First-principles data

tetragonal ordered Ge₀.₅Si₀.₅O₂ (I4̄, No. 82) | r²SCAN | cell volume per atom: 15 Å3/atom
BaLaBi2Se6 (P21/c) | r2SCAN+rVV10 | ⟨q_Bader⟩(Ba): 1.47 e | ⟨q_Bader⟩(La): 1.85 e | ⟨q_Bader⟩(Bi): 1.11 e | ⟨q_Bader⟩(Se): -0.92 e
Ga8Te3Se5 (Cm), sheet, 1 layer | r2SCAN+rVV10 | cleavage energy Ecl: 0.3 J m-2
Pnma lanthanum gallate (100) on a R3̄m NaInS₂ (101̄4) substrate | r2SCAN+rVV10 | work per unit area to separate the interface into two free surfaces: 0.886 J m-2 | minimum distance across the interface d_min: 2.14 Å | potential step due to the interface dipole: -0.556 eV